First-principles data

| compound | space group | theory | vibrational free energy F_vib at T = 50 K [meV/atom] | vibrational free energy F_vib at T = 100 K [meV/atom] | vibrational free energy F_vib at T = 200 K [meV/atom] | vibrational free energy F_vib at T = 298 K [meV/atom] | vibrational free energy F_vib at T = 600 K [meV/atom] | vibrational free energy F_vib at T = 1000 K [meV/atom] |
|---|---|---|---|---|---|---|---|---|
| AgCu2PSe4 | I-42m | r2SCAN | 27 | 21 | -3 | -38 | -189 | -448 |
| AlMoO6Sr2 | I4/mmm | r2SCAN+U | 64 | 63 | 53 | 36 | -53 | -226 |
| CsF7W | Pa-3 | r2SCAN | 53 | 48 | 29 | 2 | -119 | -336 |
| Ca3Cl3P perovskite | - | r2SCAN+rVV10 | 32 | 28 | 10 | -19 | -151 | -385 |
| monoclinic ErHO2 | - | r2SCAN | 119 | 118 | 109 | 94 | 14 | -142 |
| Ni2Sc3Si3 | Cmcm | r2SCAN | 44 | 42 | 30 | 8 | -99 | -299 |
| ErRhSn | P-62m | r2SCAN | 21 | 15 | -11 | -48 | -207 | -478 |
| N2Sr6Te3 | I4/mmm | r2SCAN+rVV10 | 27 | 21 | -3 | -39 | -191 | -451 |